Task: estimate the GGA-PBEsol result for a neutral vacant La site in tetragonal LaAg<sub>2</sub>O<sub>4</sub> (I4<sub>1</sub>/a) (28 atoms per supercell).
Answer: density of states within about 0.4 eV of the Fermi level 0.345 states/eV per atom

Task: estimate the HSE06 result for a neutral N interstitial in SrAgSi (I-4m2) (30-atom cell).
Answer: density of states within about 0.4 eV of the Fermi level 0.429 states/eV per atom

Task: estimate the r²SCAN result for AgCu2BiSe4 (Fmm2).
Answer: density of states within about 0.4 eV of the Fermi level 0.575 states/eV per atom

Q: What does HSE06 give for S substituting for Se (site 2 of 2) in Sn6Sb2TeSe3 (P-1) (1 in 9) (remark: doubtful: the cells may differ in a second way, such as a distortion that only some of them made, so their differences needn't come from the stated change)?
A: The density of states within about 0.4 eV of the Fermi level is 0.314 states/eV per atom.

Q: What does HSE06 give for a neutral Ge vacancy (site 4 of 4) in Ge3C2 (I-4m2) (50-atom cell)?
A: The density of states within about 0.4 eV of the Fermi level is 0.000 states/eV per atom.

Q: What does GGA-PBEsol give for orthorhombic Ag<sub>6</sub>InSn (Cmmm) (m/n superlattice, m = 1, n = 1)?
A: The density of states within about 0.4 eV of the Fermi level is 0.264 states/eV per atom.

Q: What does rMS-RPBEl give for orthorhombic Pd<sub>5</sub>Sn (Cmmm)?
A: The density of states within about 0.4 eV of the Fermi level is 0.770 states/eV per atom.

Q: What does WC give for Cu2HgSiSeTe3 (Cm) (Cm order with 50% unlike pairs)?
A: The density of states within about 0.4 eV of the Fermi level is 0.304 states/eV per atom.

Task: estimate the sX-LDA result for Zn substituting for Ge in Zr3PdAl3Ge2 (P31m) (1 in 6).
Answer: density of states within about 0.4 eV of the Fermi level 0.550 states/eV per atom

Q: What does r²SCAN give for tetragonal BaRh<sub>2</sub>P<sub>2</sub> (I4/mmm)?
A: The density of states within about 0.4 eV of the Fermi level is 0.653 states/eV per atom.

Q: What does LDA give for monoclinic Pd<sub>3</sub>TaTeSe<sub>7</sub> (Pm) (+1.2% strain applied along the [001] axis)?
A: The density of states within about 0.4 eV of the Fermi level is 0.404 states/eV per atom.

Q: What does HSE06 give for Ta incorporated on the Re sublattice in double perovskite Ca<sub>3</sub>ReO<sub>6</sub> (site fraction 1/4) (remark: doubtful: the run may have ended in a false, metastable or unconverged electronic or spin state)?
A: The density of states within about 0.4 eV of the Fermi level is 0.060 states/eV per atom and the spin polarisation near the Fermi level is 99.48 %.

Task: estimate the r²SCAN result for Co incorporated on the Ni sublattice in rhombohedral BaNi<sub>2</sub>Ge (R-3m) (site fraction 1/16).
Answer: density of states within about 0.4 eV of the Fermi level 0.665 states/eV per atom

Q: What does LDA give for Ge incorporated on the C sublattice in cubic Ti<sub>3</sub>AlC (Pm-3m) (site fraction 1/8)?
A: The density of states within about 0.4 eV of the Fermi level is 0.772 states/eV per atom.

Q: What does r²SCAN give for a neutral Ni antisite on the Si site (8-fold site) in tetragonal Co<sub>4</sub>NiSi<sub>5</sub> (P4/m) (30 atoms per supercell) (remark: doubtful: the run may have ended in a false, metastable or unconverged electronic or spin state)?
A: The density of states within about 0.4 eV of the Fermi level is 0.427 states/eV per atom, the spin polarisation near the Fermi level is -27.29 %, the net spin moment of the cell is 7.304 μB and the largest spin moment on one atom is 0.855 μB.

Q: What does SG4 give for a neutral Zr antisite on the Nb site in tetragonal Zr<sub>2</sub>Nb (P4/nmm) (24 atoms per supercell)?
A: The density of states within about 0.4 eV of the Fermi level is 1.497 states/eV per atom.

Task: estimate the r²SCAN result for WAlO4 (Immm) (at 10 GPa) (remark: doubtful: the cells may differ in a second way, such as a distortion that only some of them made, so their differences needn't come from the stated change).
Answer: density of states within about 0.4 eV of the Fermi level 0.483 states/eV per atom

Q: What does r²SCAN give for a neutral vacant Sr site in orthorhombic BaSr<sub>2</sub>AlO (Pmmm) (30 atoms per supercell)?
A: The density of states within about 0.4 eV of the Fermi level is 0.688 states/eV per atom.

Q: What does HSE06+D3(BJ) give for a neutral Pt vacancy (next to 2 S, 2 Se and 2 Te) in Pt5S4Se3Te3 (P1) (30-atom cell) (remark: doubtful: the cell, or its vacuum, may be too small for this result)?
A: The density of states within about 0.4 eV of the Fermi level is 0.134 states/eV per atom.

Task: estimate the GGA-PBEsol result for rhombohedral BaIr<sub>2</sub>RhGa<sub>4</sub> (R-3m).
Answer: density of states within about 0.4 eV of the Fermi level 0.436 states/eV per atom

Q: What does GGA-PBEsol give for orthorhombic Fe<sub>3</sub>PtPdNi<sub>7</sub> (Pmmm) (sheared by +1.8% between the [010] and [001] axes)?
A: The density of states within about 0.4 eV of the Fermi level is 0.958 states/eV per atom, the spin polarisation near the Fermi level is -60.72 %, the largest spin moment on one atom is 2.932 μB, the energy relative to the unstrained cell is 1.635 meV/atom and the shear stress is 2.492 GPa.

Task: estimate the r²SCAN result for HgCu2S2Te (P3m1).
Answer: density of states within about 0.4 eV of the Fermi level 0.626 states/eV per atom

Q: What does GGA-PBEsol give for a neutral H interstitial in Ca3AuIn3Ge2 (P31m) (27-atom cell)?
A: The density of states within about 0.4 eV of the Fermi level is 0.256 states/eV per atom.

Task: estimate the PBEsol+SOC result for cubic UGe<sub>3</sub> (Pm-3m).
Answer: density of states within about 0.4 eV of the Fermi level 1.058 states/eV per atom

Task: estimate the HSE06 result for a neutral Cu-on-Au antisite in Pd5Au2Cu (I4/mmm) (32-atom cell).
Answer: density of states within about 0.4 eV of the Fermi level 0.535 states/eV per atom

Task: estimate the r2SCAN-L result for a neutral W antisite on the Ti site (14-fold site) in trigonal Ti<sub>2</sub>V<sub>5</sub>W<sub>5</sub> (P3m1) (36 atoms per supercell).
Answer: density of states within about 0.4 eV of the Fermi level 1.127 states/eV per atom

Task: estimate the TM result for orthorhombic PdCdAu<sub>2</sub> (F222).
Answer: density of states within about 0.4 eV of the Fermi level 0.268 states/eV per atom and energy of mixing from PdAu3 and PdCd3 in the I4/mmm structure -112.4 meV/atom

Task: estimate the r2SCAN-L result for Be substituting for Al (site 1 of 2) in D022 NbAl3 (I4/mmm) (6.67% Be).
Answer: density of states within about 0.4 eV of the Fermi level 0.239 states/eV per atom

Q: What does LDA give for orthorhombic TaPt<sub>2</sub> (Cmcm)?
A: The density of states within about 0.4 eV of the Fermi level is 0.443 states/eV per atom.

Task: estimate the r²SCAN result for Si substituting for Ge (site 1 of 3) in La2Pt3HfGe4 (C222) (1 in 12).
Answer: density of states within about 0.4 eV of the Fermi level 0.346 states/eV per atom

Q: What does r2SCAN+SOC give for a neutral vacant Sr site in rhombohedral SrSi<sub>2</sub> (R-3m) (24 atoms per supercell)?
A: The density of states within about 0.4 eV of the Fermi level is 0.219 states/eV per atom.

Q: What does rVV10 give for MnH2 (I4/mmm, No. 139) (at 5 GPa) (remark: not the ground state)?
A: The density of states within about 0.4 eV of the Fermi level is 0.683 states/eV per atom, the largest spin moment on one atom is 1.951 μB, the magnetocrystalline anisotropy (positive for an easy axis) is -0.238 meV/atom, the magnetocrystalline anisotropy per volume (positive for an easy axis) is -6.493 MJ/m³ and the orbital moment of the most magnetic element is 0.018 μB.